DFT results

TaCo2Al5 [No. 139] by r²SCAN => unit-cell volume 215.0 Å³, number of formula units Z 2
RbOs2O6 [No. 227] by optB88-vdW => cell volume V 1056 Å³, number of formula units Z 8
VP2 [C2/m] by MACE-MPA-0 (machine-learned potential) => volume of the unit cell 162.6 Å³, number of formula units Z 4
silver tellurite [No. 12] by GGA-PBE => unit-cell volume (Z = 4) 489.9 Å³
Mn2Fe2Pt4Ni5 [No. 8] by GGA-PBEsol => unit cell volume 324.6 Å³, number of atoms in the cell 26
Fr2MnCdBrCl5 [Cm] by r²SCAN => volume of the conventional unit cell 631.5 Å³, number of atoms in the cell 20
Sr2CaTi3O9 [Cmmm] by DFT-LDA => volume of the unit cell (30 atoms) 340.9 Å³, volume per atom 11.36 Å³
ZrTaAu [No. 129] by HSE => unit cell volume (6 atoms) 115.1 Å³
SrZn2MoN4 [Pmn21] by r²SCAN => unit cell volume (16 atoms) 223.0 Å³, volume per atom 13.94 Å³
V5Ru3 [No. 65] by r²SCAN => cell volume V 211.4 Å³, number of atoms in the cell 16, volume per atom 13.21 Å³
C14H10Br2 [No. 14] by rVV10 => cell volume (Z = 2) 577.4 Å³
Ba2LaAc2AsS4 [I4/mmm] by r²SCAN => volume of the conventional unit cell (Z = 2) 606.6 Å³
Cu2HgSnSe3Te [No. 8] by HSE => cell volume (16 atoms) 420.0 Å³, volume per atom 26.25 Å³
CoBiSe [No. 31] by r²SCAN => volume of the conventional unit cell 118.9 Å³, number of formula units Z 2, volume per atom 19.82 Å³
Ga3P2As [No. 9] by GFN1-xTB (tight binding) => cell volume V 550.3 Å³, number of atoms in the cell 24
TaCu [No. 187] by TM => volume of the unit cell 30.13 Å³, number of formula units Z 1
YMg2Pt [No. 63] by r²SCAN => cell volume 347.7 Å³, number of atoms in the cell 16
La6GeAs2Te3 [C2/m] by r²SCAN+rVV10 => unit-cell volume (24 atoms) 763.4 Å³
CrHfF6 [I4/mmm] by r²SCAN => unit cell volume 275.8 Å³, number of formula units Z 2
ordered Zr0.5Ti0.5Se2 [No. 13] by GGA-PBE => volume of the unit cell 305.6 Å³, number of atoms in the cell 12, volume per atom 25.47 Å³
Zn4S3O [No. 221] by AM05 => cell volume (Z = 1) 114.6 Å³
α-strontium metasilicate [No. 15] by r²SCAN => unit-cell volume (Z = 12) 894.0 Å³
Ga2TeSe [R3m] by PBE+D3 => volume of the conventional unit cell (hexagonal axes) 338.2 Å³, number of formula units Z 3
cobalt(II) selenide [No. 194] by GGA-PBEsol => unit-cell volume (4 atoms) 55.73 Å³
CoNi3Si8 [Cmmm] by r²SCAN => unit cell volume (24 atoms) 305.8 Å³, volume per atom 12.74 Å³
Mg2NbN3 [No. 14] by r²SCAN => conventional cell volume (Z = 8) 505.0 Å³
ZnGeF4 [No. 14] by r²SCAN => volume of the unit cell (Z = 4) 371.3 Å³
Rb3KMn2O6 [P63/mcm] by PBE+U => unit cell volume 364.3 Å³, number of atoms in the cell 24, volume per atom 15.18 Å³
InGa4As5 [I-4m2] by PET-OMat-S+D3(BJ) (machine-learned potential) => volume of the conventional unit cell 480.6 Å³, number of atoms in the cell 20
Al2Ga2P3As [No. 42] by HSE => unit cell volume (32 atoms) 673.8 Å³
Fe5Ga2Si [No. 123] by r²SCAN => cell volume (Z = 1) 96.80 Å³, volume per atom 12.10 Å³
Cu3Al [No. 123] by GGA-PBEsol => unit-cell volume (Z = 1) 48.09 Å³